Computed values

| crystal | symmetry | system | theory | remark | result |
|---|---|---|---|---|---|
| BiGeTe3 | P-31m | - | r²SCAN+rVV10 | - | shear modulus 13 GPa; Young's modulus (Y) 33 GPa |
| Pt3Cu2In | Cmmm | (010) surface, 12.1 Å film | DFT (PBEsol) | - | vacuum work function 4.9 eV |
| BiSbTe$_3$ | P2/m | $\mathrm{Te_{i}}$ defect | HSE06 hybrid DFT | - | (0/+4) charge transition level above the VBM 0.12 eV; (0/+4) charge transition level below the CBM 0.53 eV |
| C$_{17}$H$_{18}$Br$_2$N$_2$O | C2/c | - | r²SCAN+rVV10 | - | unsigned quadrupole coupling constant (QCC) of N 5.44 MHz; highest pure quadrupole resonance frequency of nitrogen 4.15 MHz; principal component of the electric field gradient at the bromine site 75.7 ×10²¹ V/m²; EFG asymmetry parameter η at the Br site 0.10; unsigned quadrupole coupling constant (QCC) of Br 565 MHz; highest pure quadrupole resonance frequency of bromine 283 MHz |
| AlLa$_2$Mg | P4/mmm | - | r2SCAN meta-GGA | - | average La Bader charge 0.93 e; average Mg Bader charge -0.46 e; average Al Bader charge -1.40 e |
| bcc Zn | - | - | r2SCAN meta-GGA | - | ΔH$_f$ 0.1 eV per atom |
| Ca$_3$Si$_4$Zn$_4$ | Immm | - | r2SCAN meta-GGA | metallic, and in good metals electrons carry most of the heat | Pugh's ductility index (B/G) 1.35; longitudinal speed of sound 5.99 km/s; transverse elastic wave velocity v$_t$ 3.65 km/s; average speed of sound 4.03 km/s; Debye temp. 446 K; minimum lattice thermal conductivity 1.0 W/m·K |
| Sb$_3$Sc$_4$Sn | Pm$\bar{3}$m | (310) surface plane | r2SCAN meta-GGA | - | γ$_{surf}$ 0.9 J m⁻² |